Simulation summary

## SnGeBi4Se8 (Cm)
rev-vdW-DF2 results
volume of the conventional unit cell: 785.1 Å³
number of formula units Z: 2